Simulation summary

We ran DFT-r2SCAN on Zn2AlSiPSe4 (C222) and found that its volume of the conventional unit cell is 810.0 Å³ and its number of atoms in the cell is 36.
We ran r2SCAN+U on NaAlVO₄ (Cmc2₁) and found that its unit cell volume (Z = 4) is 264.6 Å³.
We ran r2SCAN+rVV10 on Cs4AuI3 (P4/mmm) and found that its unit-cell volume is 358.2 Å³ and its number of atoms in the cell is 8.
When CsCuS (P6₃/mmc) is calculated with DFT-r2SCAN, the unit cell volume is 152.6 Å³ and the number of formula units Z is 2.
When HfVO₄ (I4₁md) is calculated with SevenNet-0 (machine-learned potential), the cell volume is 279.2 Å³ and the number of atoms in the cell is 24.
We ran DFT-PBEsol on BaBe2Sb2 (I4/mmm) and found that its unit cell volume (10 atoms) is 235.5 Å³ and its volume per atom is 23.55 Å³.
We ran DFT-PBEsol on B4 MgO and found that its unit cell volume (4 atoms) is 47.32 Å³ and its volume per atom is 11.83 Å³.
When rock-salt LaTe (Fm-3m) is calculated with PBE+D3(BJ), the conventional cell volume (8 atoms) is 262.2 Å³.
When rock-salt InN (Fm-3m) is calculated with DFT-PBE, the unit-cell volume is 103.7 Å³ and the number of formula units Z is 4.
When Ba₃Au₃Ag₂ (Cmcm) is calculated with MACE-MPA-0 (machine-learned potential), the unit cell volume is 1010 Å³ and the number of atoms in the cell is 32.
We ran DFT-HSE06 on Li2Pb (Cmcm) and found that its conventional cell volume is 244.1 Å³ and its number of atoms in the cell is 12.
We ran DFT-r2SCAN on MoCr₄In (F4̄3m) and found that its unit cell volume is 321.8 Å³, its number of formula units Z is 4 and its volume per atom is 13.41 Å³.
We ran r2SCAN+rVV10 on RbHgInBr₄ (C2/m) and found that its unit cell volume is 1045 Å³ and its number of formula units Z is 4.
When PdGa₂ (I4/mcm) is calculated with PET-MAD-S 1.6 (machine-learned potential), the unit-cell volume (12 atoms) is 193.7 Å³.
We ran DFT (LDA) on Ni2GaAl (Fm-3m) and found that its unit-cell volume is 183.4 Å³ and its number of formula units Z is 4.
We ran PET-OMAD-S (machine-learned potential) on Pt₂Mg₃ (P6₃/mmc) and found that its volume of the unit cell is 196.3 Å³, its number of atoms in the cell is 10 and its volume per atom is 19.63 Å³.
We ran DFT-r2SCAN on Na5NpO6 (C2/m) and found that its volume of the conventional unit cell (Z = 2) is 307.9 Å³.
We ran DFT-HSE06 on pyrochlore Bi₂Sn₂O₇ (Fd3̄m) and found that its cell volume is 1191 Å³ and its number of atoms in the cell is 88.
We ran MACE-MPA-0 (machine-learned potential) on Ge₂Sb₂SeTe₄ (Cm) and found that its conventional cell volume (18 atoms) is 568.0 Å³.
When NiSn₂Pb₂ (Immm) is calculated with DFT-PBEsol, the unit cell volume is 251.6 Å³ and the number of formula units Z is 2.
We ran DFT (LDA) on high quartz (SiO₂) and found that its volume of the unit cell (9 atoms) is 120.8 Å³.
When NaTaO₃ (Amm2) is calculated with DFT-r2SCAN, the unit cell volume is 123.0 Å³ and the number of formula units Z is 2.
We ran DFT-PBEsol on TiPtSi (Pnma) and found that its volume of the unit cell is 174.5 Å³ and its number of atoms in the cell is 12.
We ran DFT (LDA) on BiSbIn₂O₆ (Pmn2₁) and found that its unit cell volume is 266.1 Å³ and its number of formula units Z is 2.